Calculated properties

Crystal	Space group	Functional	Remark	Result
orthorhombic Li5VF8	Cmmm	PBE+U	-	unit cell volume (Z = 2) 293.7 Å³
monoclinic ScGaAl4N6	Cm	rev-vdW-DF2	-	unit cell volume 272.3 Å³; number of formula units Z 2
orthorhombic YGe3	Cmcm	HSE	-	unit cell volume (16 atoms) 328.4 Å³
tetragonal Pt5Au	P4/mmm	GGA-PBEsol	-	unit cell volume (Z = 1) 92.11 Å³; volume per atom 15.35 Å³
tetragonal RbSn2Br5	I4/mcm	optB86b-vdW	-	unit cell volume (Z = 4) 1009 Å³
trigonal CaZnPb	P3m1	r²SCAN	-	unit cell volume (Z = 3) 230.4 Å³; volume per atom 25.60 Å³
orthorhombic CsIr3O6	Cmcm	r²SCAN	-	unit cell volume 701.2 Å³; number of formula units Z 4; volume per atom 17.53 Å³
orthorhombic Ti3Fe2Ru4Si3	Imm2	HISS+SOC	-	unit cell volume (Z = 2) 297.5 Å³; volume per atom 12.40 Å³
trigonal Cr2MoRh9	P-3m1	HISS	doubtful	unit cell volume (Z = 1) 163.4 Å³
CrCmOS2	C2/m	r²SCAN	-	unit cell volume 330.0 Å³; number of atoms in the cell 20
orthorhombic AuInAsCl	Pmn2_1	SevenNet-l3i5 (machine-learned potential)	-	unit cell volume (Z = 2) 189.9 Å³
rhombohedral Ba3PtAu2Sb3	R32	SCAN+rVV10	-	unit cell volume (hexagonal axes, 27 atoms) 809.0 Å³
monoclinic SrAlNbO5	C2/c	r²SCAN	-	unit cell volume 425.0 Å³; number of formula units Z 4
orthorhombic Hg3TeS2	Imm2	r²SCAN+rVV10	-	unit cell volume (12 atoms) 340.7 Å³
tetragonal Pb2ZrTiO6 (PZT 50/50)	P4mm	GGA-PBE	-	unit cell volume (10 atoms) 143.7 Å³; volume per atom 14.37 Å³
epsilon-Cu3Sn	Pmmn	MACE-MPA-0 (machine-learned potential)	-	unit cell volume 115.4 Å³; number of formula units Z 2
orthorhombic BaSr3Pd2Ag6Ga8	Fmm2	GGA-PBEsol	-	unit cell volume (80 atoms) 1689 Å³; volume per atom 21.11 Å³
ZnRh2O4	Fd-3m	GGA-PBEsol	-	unit cell volume 614.3 Å³; number of formula units Z 8
tetragonal Ti2RhAl8	P4/mmm	GGA-PBEsol	-	unit cell volume (Z = 1) 173.1 Å³
Ti3Pt4	I4/mmm	GGA-PBEsol	-	unit cell volume (Z = 2) 217.7 Å³; volume per atom 15.55 Å³
BeZnHg3Te5	P1	HSE	-	unit cell volume (10 atoms) 309.1 Å³
Ba4Se3	R-3m	r²SCAN	-	unit cell volume (hexagonal axes, 21 atoms) 884.0 Å³
hetaerolite (zinc manganite)	-	r²SCAN+rVV10	-	unit cell volume 297.9 Å³; number of formula units Z 4
hexagonal C40 titanium disilicide	-	HSE	-	unit cell volume (9 atoms) 125.0 Å³
A15 Cr3Ge	-	GGA-PBE	-	unit cell volume (Z = 2) 96.18 Å³
cubic Mg3CTe	Pm-3m	GGA-PBEsol	-	unit cell volume (Z = 1) 88.70 Å³
Fe6PtPdMn2	P4mm	r²SCAN	doubtful	unit cell volume (10 atoms) 132.0 Å³
orthorhombic Rb2KTaSe4	Fddd	r²SCAN	-	unit cell volume (64 atoms) 2524 Å³
chalcopyrite silver aluminum sulfide	I-42d	r²SCAN	-	unit cell volume 339.8 Å³; number of atoms in the cell 16
tetragonal Mo4CrMn3	P4/mmm	GGA-PBEsol	-	unit cell volume 103.9 Å³; number of atoms in the cell 8
orthorhombic Nb2VW3	Cmmm	GGA-PBE	-	unit cell volume (Z = 2) 194.0 Å³
cubic YPtBi (yttrium platinum bismuthide)	F-43m	GGA-PBEsol	-	unit cell volume (12 atoms) 293.3 Å³